First-principles data

r2SCAN+U gives orthorhombic Li2GaTi2IrO8 (space group P2_12_12_1) a calculated density of 5.78 g/cm3 and an energy relative to competing phases of 57 meV/atom. r2SCAN gives rhombohedral Sc7HfO4N4 (space group R-3m) a calculated density of 5.68 g/cm3, an energy relative to competing phases of 43 meV/atom, an E_coh per atom of 6.77 eV/atom and a total DOS at the Fermi energy of 0.30 per eV per atom.